With r²SCAN, we obtain for BCSc in Immm a theoretical E_gap of 0.00 eV.
Calculations on AgAlSe4Si in I-4 with HSE06 yield a theoretical E_gap of 2.86 eV.
Calculations on AgCr4S8Zn in F-43m with r²SCAN yield a theoretical E_gap of 0.00 eV.
With sX-LDA, we obtain for Al2As5B2Ga in R3m a theoretical E_gap of 0.69 eV.
With HSE06, we obtain for Br6Cs2IrLi in P-3m1 a theoretical E_gap of 3.04 eV.
Calculations on IrO6Rb4 in R-3c with HSE06 yield a theoretical E_gap of 1.33 eV.
With N12, we obtain for Ag2F5Sc in Immm (under 3 GPa pressure) a theoretical E_gap of 1.94 eV.
Calculations on Cs2F6Zr in P-3m1 with DD-r2SCANH yield a theoretical E_gap of 12.33 eV.